Computed values

* orthorhombic BiOsO4 (space group Cmcm): DFT-r2SCAN total magnetic moment per formula unit 0.00 μB
* triclinic Y4Ti3O12 (space group P-1): DFT-r2SCAN magnetic moment 0.00 μB/formula unit
* monoclinic AgCrZrSe4 (space group P2/m): DFT-r2SCAN (remark: another spin order may be lower) total magnetic moment 3.00 μB per formula unit
* Lu2O2(SO4) (space group C2/c): DFT-r2SCAN net magnetic moment 0.00 μB per formula unit
* hexagonal TaNbS4 (space group P-6m2): rev-vdW-DF2 net magnetic moment 0.00 μB per formula unit
* Na4ZnTeO6 (space group C2): DFT-r2SCAN total magnetic moment 0.00 μB per formula unit
* cubic MgMo2O4 (space group Fd-3m): r2SCAN+U total magnetic moment 0.00 μB/formula unit
* defect stannite ZnGa2Se4: DFT-r2SCAN total magnetic moment 0.00 μB per formula unit
* orthorhombic Li2NiAlO4 (space group Imma): DFT-r2SCAN magnetic moment 1.39 μB per formula unit
* RbCrUO6 (space group P21/c): r2SCAN+U net magnetic moment 0.00 μB/formula unit
* tetragonal La2Ni2In (space group P4/mbm): DFT-r2SCAN magnetic moment per formula unit 0.00 μB
* cubic MnRhCoAl (space group F-43m): DFT-r2SCAN (remark: other calculations of this phase find no net moment) total magnetic moment 4.31 μB/formula unit